First-principles data

r2SCAN+rVV10 gives hexagonal ScI2 [P63mc] a reflectance at a wavelength of 450 nm of 14 %, a reflectance at a wavelength of 550 nm of 10 %, a reflectance at a wavelength of 633 nm of 7 % and a reflectance at a wavelength of 650 nm of 6 %.